Computed values

formula & symmetry & theory & result \\
\hline
orthorhombic cobalt monoboride (CoB) & Pnma & DFT (r2SCAN) & compliances at 0 K (S11) 3.73 1/TPa; compliances at 0 K (S22) 2.85 1/TPa; compliances at 0 K (S33) 2.55 1/TPa; compliances at 0 K (S12) -1.26 1/TPa; compliances at 0 K (S13) -1.07 1/TPa; compliances at 0 K (S23) -0.63 1/TPa \\
hexagonal CaCdGe & P$\bar{6}$2m & DFT (r2SCAN) & compliances at 0 K (S11 + S12) 9.01 1/TPa; compliances at 0 K (S13) -2.86 1/TPa; compliances at 0 K (S33) 11.8 1/TPa \\